At the DFT-r2SCAN level, Ta₂CH₂ in No. 164 shows a density of 13.68 g/cm^3, an energy of cohesion of 6.03 eV/atom and an electronic density of states at the Fermi level N(E_F) of 0.33 per eV per atom. According to DFT-r2SCAN, Ba₄Cu₂HgZnO₈ in No. 139 has a density of 6.85 g/cm^3, an energy relative to the most stable decomposition products of 129 meV per atom and an energy of cohesion of 4.35 eV/atom. According to DFT-r2SCAN, LiMg₂AlF₈ in No. 35 has a density of 3.16 g/cm^3, an energy relative to the most stable decomposition products of 20 meV per atom and an energy of cohesion of 5.03 eV/atom. Measurements on Na2C2 (I41/acd) find a density of 1.575 g/cm³ (288 K). According to DFT-r2SCAN, Na₂C₂ in No. 64 has a density of 1.63 g/cm^3 and an energy relative to the most stable decomposition products of 123 meV per atom. At the DFT-PBEsol level, ScRh₃B in No. 47 shows a density of 8.93 g/cm^3 and an electronic density of states at the Fermi level N(E_F) of 0.73 per eV per atom. At the DFT-r2SCAN level, KMo₂O₆ in No. 83 shows a density of 4.68 g/cm^3, an energy relative to the most stable decomposition products of 12 meV per atom, an energy of cohesion of 5.43 eV/atom and an electronic density of states at the Fermi level N(E_F) of 0.15 per eV per atom. According to r2SCAN+U+rVV10, Tl2Fe2O3(OH)4·H2O in P1 has a density of 5.44 g/cm^3 and an energy relative to the most stable decomposition products of 100 meV per atom. At the DFT-r2SCAN level, Cs₂AgAs in No. 63 shows a density of 5.04 g/cm^3, an energy relative to the most stable decomposition products of -44 meV per atom and an energy of cohesion of 2.26 eV/atom. According to DFT-r2SCAN, AgYW2O8 in P-1 has a density of 7.45 g/cm^3, an energy relative to the most stable decomposition products of 51 meV per atom and an energy of cohesion of 6.23 eV/atom. At the DFT-r2SCAN level, LiZr₃N₄ in No. 221 shows a density of 6.10 g/cm^3, an energy relative to the most stable decomposition products of 43 meV per atom, an energy of cohesion of 6.46 eV/atom and an electronic density of states at the Fermi level N(E_F) of 0.13 per eV per atom. At the r2SCAN+D4 level, Ge2O3(OH)Cl in P1 shows a density of 2.96 g/cm^3 and an energy relative to the most stable decomposition products of 115 meV per atom. According to r2SCAN+rVV10, Cs2TlAgF6 in Fm-3m has a density of 6.12 g/cm^3 and an energy of cohesion of 3.60 eV/atom. At the DFT-r2SCAN level, BaLuRu₄Ge₄ in No. 123 shows a density of 8.66 g/cm^3, an energy of cohesion of 5.28 eV/atom and an electronic density of states at the Fermi level N(E_F) of 0.417 per eV per atom. According to DFT-r2SCAN, TiReC₂ in No. 194 has a density of 10.78 g/cm^3, an energy of cohesion of 7.18 eV/atom and an electronic density of states at the Fermi level N(E_F) of 0.607 per eV per atom. According to r2SCAN+rVV10, YBr in No. 166 has a density of 4.61 g/cm^3 and an energy of cohesion of 4.38 eV/atom. According to DFT-r2SCAN, FeCo₃B₄ in No. 25 has a density of 7.42 g/cm^3, an energy relative to the most stable decomposition products of 28 meV per atom, an energy of cohesion of 5.70 eV/atom and an electronic density of states at the Fermi level N(E_F) of 0.29 per eV per atom. When PbI2 (P-3m1) is measured, the cohesive energy is 1.97 eV per atom. When PbI2 (hexagonal (brucite type), P-3m1) is measured, the density is 6.16 g/cm³. At the DFT-PBE level, PbI₂ in No. 156 shows a density of 5.15 g/cm^3, an energy relative to the most stable decomposition products of -674 meV per atom and an energy of cohesion of 2.53 eV/atom. At the r2SCAN+U level, K₂CoFeO₄ in No. 7 shows a density of 3.42 g/cm^3 and an energy relative to the most stable decomposition products of 15 meV per atom. According to DFT-r2SCAN, ScZrP in No. 62 has a density of 5.07 g/cm^3, an energy relative to the most stable decomposition products of 57 meV per atom, an energy of cohesion of 5.52 eV/atom and an electronic density of states at the Fermi level N(E_F) of 0.63 per eV per atom. According to DFT-r2SCAN, PrZnH in P4/mmm has a density of 6.76 g/cm^3 and an electronic density of states at the Fermi level N(E_F) of 0.328 per eV per atom. Experiment gives KHCO3 (P21/c) a density of 2.17 g/cm³ (kalicinite). According to r2SCAN+rVV10, kalicinite (KHCO₃) has a density of 2.28 g/cm^3, an energy relative to the most stable decomposition products of -61 meV per atom and an energy of cohesion of 4.92 eV/atom. At the DFT-r2SCAN level, Na24BeTe7F12 in P-43m shows a density of 3.39 g/cm^3, an energy relative to the most stable decomposition products of 7 meV per atom and an energy of cohesion of 3.40 eV/atom. According to r2SCAN+rVV10, BiSnTe in No. 156 has a density of 8.06 g/cm^3, an energy relative to the most stable decomposition products of 181 meV per atom, an energy of cohesion of 2.85 eV/atom and an electronic density of states at the Fermi level N(E_F) of 0.57 per eV per atom. According to r2SCAN+rVV10, Li₂AgF₅ in No. 15 has a density of 3.95 g/cm^3, an energy relative to the most stable decomposition products of 57 meV per atom and an energy of cohesion of 3.53 eV/atom.